First-principles data

- RbKBr2 (P4/mmm): r2SCAN+rVV10 hull distance 11 meV atom⁻¹, cohesive energy 3.15 eV atom⁻¹, theoretical density 3.13 g/cm3
- Sr3Te2S (I4/mmm), N on S's site: r2SCAN+rVV10 with HSE06 band edges (3+/2+) defect level above the top of the valence band 0.04 eV, (3+/2+) defect level below the bottom of the conduction band 2.47 eV, (0/−) defect level above the top of the valence band 0.99 eV, (0/−) defect level below the bottom of the conduction band 1.51 eV